First-principles data

NiSi2(111)/Ta3I7(001) by r²SCAN+rVV10 (remark: this method failed a lab check: work of separation) => ideal work of separation 0.222 J/m2
ZrSe3(001)/HfGeTe4(010) by r²SCAN+rVV10 => ideal work of separation 0.16 J/m2, shortest interatomic distance across the interface 3.51 Å, interface dipole barrier 0.09 eV
F-43m BN(110) on F-43m BP(110) by r²SCAN+rVV10 => ideal work of separation 1.22 J/m2, shortest interatomic distance across the interface 1.56 Å, interface dipole barrier -0.24 eV
Ba2ZrS4(110)/RbSmO2(10-14) by r²SCAN+rVV10 => ideal work of separation 0.82 J/m2, shortest interatomic distance across the interface 1.95 Å, interface dipole barrier 2.56 eV
BiOI(001)/SrF2(110) by r²SCAN+rVV10 => ideal work of separation 0.229 J/m2, shortest interatomic distance across the interface 3.46 Å, interface dipole barrier 0.159 eV
RuAl(100)/TiGe2(001), lattice match 4 by r²SCAN+rVV10 => ideal work of separation 5.10 J/m2, shortest interatomic distance across the interface 2.27 Å, Φ(RuAl) − Φ(TiGe2) 0.355 eV
rhombohedral BaTiO3(11-20)/cubic La2O3(110) by r²SCAN+rVV10 => ideal work of separation 1.91 J/m2, shortest interatomic distance across the interface 1.90 Å, interface dipole barrier 1.68 eV
Ni(111)/BaO(110) interface by r²SCAN+rVV10 (remark: this method failed a lab check: a work of adhesion's change between two substrates) => ideal work of separation 1.31 J/m2, W_ad (capped at 2γ_metal) 1.31 J/m2, Young–Dupré contact angle 118 deg
TlSbTe2(0001)/BaF2(111) by r²SCAN+rVV10 => ideal work of separation 0.250 J/m2, shortest interatomic distance across the interface 3.19 Å, interface dipole barrier 0.188 eV
Pmn21 Cu2HgSiSe4(010) on I-42d CuGaSe2(101) by r²SCAN+rVV10 => ideal work of separation 0.26 J/m2, shortest interatomic distance across the interface 2.40 Å, interface dipole barrier -0.37 eV
Pm-3n Nb3Au(100) on R-3m Bi(01-12) by r²SCAN+rVV10 => ideal work of separation 2.33 J/m2, shortest interatomic distance across the interface 2.83 Å, Φ(Nb3Au) − Φ(Bi) -0.259 eV
P21/c MoO2(010) on P-3m1 SrMg2Bi2(0001) by r²SCAN+rVV10 (remark: this method failed a lab check: work of separation) => ideal work of separation 0.99 J/m2
Pt(111)/BaZrO3(110), lattice match 3 by r²SCAN+rVV10 (remark: this method failed a lab check: work of separation) => ideal work of separation 1.55 J/m2
cubic ZnS(110)/HgF2(110) by r²SCAN+rVV10 => ideal work of separation 1.47 J/m2, shortest interatomic distance across the interface 1.96 Å, interface dipole barrier 0.590 eV
In(110)/AlF3(10-14) by r²SCAN+rVV10 (remark: this method failed a lab check: work of separation) => ideal work of separation 0.18 J/m2
C2/c V2Se9(110) on Pmc21 AlInN2(100) [wurtzite (11-20)] by r²SCAN+rVV10 => ideal work of separation 1.07 J/m2, shortest interatomic distance across the interface 1.71 Å, interface dipole barrier 0.850 eV